Simulation summary

According to DFT-r2SCAN, CoSn2 in I4/mcm has a cell volume V of 217.7 Å³ and a number of formula units Z of 4.

According to DFT-r2SCAN, RbCO2N6 in No. 2 has a cell volume V of 283.6 Å³ and a number of formula units Z of 2.

At the r²SCAN+D4 level, AsSe2 in No. 5 shows a cell volume V (Z = 8) of 647.5 Å³.

According to BEEF-vdW, Ga2PAs in No. 26 has a cell volume V of 180.0 Å³, a number of formula units Z of 2 and a volume per atom of 22.49 Å³.

According to DFT (LDA), CoRh4Ti5 in P4/mmm has a cell volume V (10 atoms) of 138.1 Å³ and a volume per atom of 13.81 Å³.

According to LAK, AuVF6 in No. 148 has a cell volume V (hexagonal axes, 24 atoms) of 326.5 Å³.

According to r²SCAN+rVV10, Mg2GaTaO6 in No. 146 has a cell volume V (hexagonal axes, Z = 3) of 309.6 Å³.

At the DFT-r2SCAN level, Ca5Zn2Bi in No. 140 shows a cell volume V (32 atoms) of 964.8 Å³.

According to PET-MAD-S 1.6 (machine-learned potential), FrPtH2 in No. 63 has a cell volume V (16 atoms) of 389.9 Å³.

According to DFT-r2SCAN, CaPdAl2Ge in No. 107 has a cell volume V of 189.7 Å³ and a number of atoms in the cell of 10.

At the HSEsol level, AgMgGaTe3 in No. 81 shows a cell volume V (Z = 4) of 738.5 Å³.

According to optB86b-vdW, Ta4RhNi in I422 has a cell volume V (Z = 2) of 194.5 Å³.

According to DFT-r2SCAN, Zr3Ru2Pt in No. 123 has a cell volume V (Z = 1) of 106.7 Å³ and a volume per atom of 17.78 Å³.

At the r²SCAN+SOC level, Ti2HfZn in I4/mmm shows a cell volume V of 138.7 Å³ and a number of formula units Z of 2.

According to r²SCAN+rVV10, Np3Te4 in No. 220 has a cell volume V (Z = 4) of 842.8 Å³.

According to DFT-PBEsol, Mo4WRu3 in P4/mmm has a cell volume V (Z = 1) of 118.5 Å³.

According to DFT-PBEsol, Cs in No. 229 has a cell volume V of 217.1 Å³, a number of atoms in the cell of 2 and a volume per atom of 108.5 Å³.

According to DFT-r2SCAN, LaCuZn2Ge in No. 42 has a cell volume V (20 atoms) of 375.2 Å³.

According to r²SCAN+U, CaBi2O4 in No. 166 has a cell volume V (hexagonal axes) of 393.5 Å³ and a number of formula units Z of 3.

At the DFT-r2SCAN level, Ba2SnBi5 in No. 107 shows a cell volume V (16 atoms) of 557.7 Å³ and a volume per atom of 34.86 Å³.

According to r²SCAN+SOC, SrAgAl6 in P4/mmm has a cell volume V (Z = 1) of 165.6 Å³.

According to PET-MAD-S 1.6 (machine-learned potential), orthorhombic CsPbBr3 in No. 62 has a cell volume V of 769.3 Å³ and a number of formula units Z of 4.

At the MACE-MPA-0 (machine-learned potential) level, Sn2STe in No. 8 shows a cell volume V of 230.6 Å³ and a number of formula units Z of 2.

At the DFT-r2SCAN level, ReTc in No. 51 shows a cell volume V (4 atoms) of 57.84 Å³ and a volume per atom of 14.46 Å³.

At the PET-OMAD-S (machine-learned potential) level, Pb4SnSe5 in No. 166 shows a cell volume V (hexagonal axes) of 840.6 Å³ and a number of formula units Z of 3.

At the PET-OMAD-S (machine-learned potential) level, CSi11 in Pmm2 shows a cell volume V (12 atoms) of 216.8 Å³.

According to DFT-PBEsol, AuCuAl2 in No. 164 has a cell volume V of 65.89 Å³, a number of formula units Z of 1 and a volume per atom of 16.47 Å³.

According to vdW-DF-cx, wurtzite GaN in P63mc has a cell volume V (4 atoms) of 46.63 Å³.

At the DFT-PBE level, ordered AlSb0.5As0.5 in No. 115 shows a cell volume V (4 atoms) of 106.8 Å³ and a volume per atom of 26.70 Å³.

According to DFT-PBE, LuAu2 in No. 139 has a cell volume V (Z = 2) of 121.9 Å³.

At the DFT-r2SCAN level, In2Ge2ScGaSe6 in No. 5 shows a cell volume V of 582.4 Å³ and a number of atoms in the cell of 24.

According to r²SCAN+rVV10, TaNbTe6 in Pm has a cell volume V of 223.8 Å³ and a number of formula units Z of 1.